1. double perovskite La2MgPtO6, negative charge carriers (e⁻): r²SCAN + spin-orbit coupling Seebeck coefficient at 900 K (doping 1e+18 per cm³) -789 μV/K, Seebeck coefficient at 900 K (doping 1e+19 per cm³) -590 μV/K, Seebeck coefficient at 900 K (doping 1e+20 per cm³) -392 μV/K, Seebeck coefficient at 900 K (doping 1e+21 per cm³) -196 μV/K
2. ilmenite-type TlSbO3, hole carriers: HSE06 + spin-orbit coupling Seebeck coefficient at 900 K (doping 1e+18 per cm³) 612 μV/K, Seebeck coefficient at 900 K (doping 1e+19 per cm³) 415 μV/K, Seebeck coefficient at 900 K (doping 1e+20 per cm³) 228 μV/K, Seebeck coefficient at 900 K (doping 1e+21 per cm³) 104 μV/K
3. Ca2Bi2O2Se3 (space group C2/m), negative charge carriers (e⁻): HSE06 + spin-orbit coupling Seebeck coefficient at 900 K (doping 1e+18 per cm³) -610 μV/K, Seebeck coefficient at 900 K (doping 1e+19 per cm³) -509 μV/K, Seebeck coefficient at 900 K (doping 1e+20 per cm³) -315 μV/K, Seebeck coefficient at 900 K (doping 1e+21 per cm³) -134 μV/K
4. Zr2Pt2AlSb (space group I-42d), electrons: HSE06 + spin-orbit coupling Seebeck coefficient at 900 K (doping 1e+18 per cm³) -716 μV/K, Seebeck coefficient at 900 K (doping 1e+19 per cm³) -524 μV/K, Seebeck coefficient at 900 K (doping 1e+20 per cm³) -328 μV/K, Seebeck coefficient at 900 K (doping 1e+21 per cm³) -148 μV/K
5. IrAsS (space group Pca21), holes: HSE06 + spin-orbit coupling Seebeck coefficient at 900 K (doping 1e+18 per cm³) 779 μV/K, Seebeck coefficient at 900 K (doping 1e+19 per cm³) 580 μV/K, Seebeck coefficient at 900 K (doping 1e+20 per cm³) 383 μV/K, Seebeck coefficient at 900 K (doping 1e+21 per cm³) 192 μV/K
6. Sc2Se3 (space group R-3), hole carriers: r²SCAN + spin-orbit coupling (remark: The undoped crystal's own electrons and holes change the coefficient by 10 μV/K or more up to 10¹⁸ per cm³ at 900 K, and the second set's often at heavier doping and lower temperature too. Those values hang on the gap, and on giving electrons and holes the same relaxation time. r2SCAN usually makes a gap too narrow. HSE06 gives these bands a gap of 1.68 eV) Seebeck coefficient at 900 K (doping 1e+18 per cm³) 584 μV/K, Seebeck coefficient at 900 K (doping 1e+19 per cm³) 406 μV/K, Seebeck coefficient at 900 K (doping 1e+20 per cm³) 223 μV/K, Seebeck coefficient at 900 K (doping 1e+21 per cm³) 94 μV/K
7. SrZn2WN4 (space group I-42m), negative charge carriers (e⁻): HSE06 + spin-orbit coupling Seebeck coefficient at 900 K (doping 1e+18 per cm³) -663 μV/K, Seebeck coefficient at 900 K (doping 1e+19 per cm³) -466 μV/K, Seebeck coefficient at 900 K (doping 1e+20 per cm³) -275 μV/K, Seebeck coefficient at 900 K (doping 1e+21 per cm³) -114 μV/K
8. PrAuSn (space group P63mc), holes: r²SCAN + spin-orbit coupling (remark: The undoped crystal's own electrons and holes change the coefficient by 10 μV/K or more up to 10²⁰ per cm³ at 300 K, up to 10²⁰ at 600 K and up to 10²⁰ at 900 K, and the second set's often at heavier doping and lower temperature too. Those values, of which some even have their sign reversed, hang on the overlap, and on giving electrons and holes the same relaxation time. r2SCAN can close a real gap. In the DFT code and without spin-orbit coupling, HSE06 gives these bands no gap) Seebeck coefficient at 900 K (doping 1e+18 per cm³) -20 μV/K, Seebeck coefficient at 900 K (doping 1e+19 per cm³) -19 μV/K, Seebeck coefficient at 900 K (doping 1e+20 per cm³) -12 μV/K, Seebeck coefficient at 900 K (doping 1e+21 per cm³) 39 μV/K
9. CaMg3Si4O12 (space group C2), hole carriers: HSE06 + spin-orbit coupling Seebeck coefficient at 900 K (doping 1e+18 per cm³) 842 μV/K, Seebeck coefficient at 900 K (doping 1e+19 per cm³) 643 μV/K, Seebeck coefficient at 900 K (doping 1e+20 per cm³) 445 μV/K, Seebeck coefficient at 900 K (doping 1e+21 per cm³) 246 μV/K
10. IrAl3 (space group P6_3/mmc), hole carriers: HSE06 + spin-orbit coupling Seebeck coefficient at 900 K (doping 1e+18 per cm³) -8 μV/K, Seebeck coefficient at 900 K (doping 1e+19 per cm³) -8 μV/K, Seebeck coefficient at 900 K (doping 1e+20 per cm³) -8 μV/K, Seebeck coefficient at 900 K (doping 1e+21 per cm³) -7 μV/K
11. wurtzite BeTe (space group P6_3mc), hole carriers: r²SCAN + spin-orbit coupling Seebeck coefficient at 900 K (doping 1e+18 per cm³) 573 μV/K, Seebeck coefficient at 900 K (doping 1e+19 per cm³) 378 μV/K, Seebeck coefficient at 900 K (doping 1e+20 per cm³) 201 μV/K, Seebeck coefficient at 900 K (doping 1e+21 per cm³) 70 μV/K
12. Ba5Cd2Sb4O2 (space group C2/m), negative charge carriers (e⁻): HSE06 + spin-orbit coupling Seebeck coefficient at 900 K (doping 1e+18 per cm³) -140 μV/K, Seebeck coefficient at 900 K (doping 1e+19 per cm³) -235 μV/K, Seebeck coefficient at 900 K (doping 1e+20 per cm³) -174 μV/K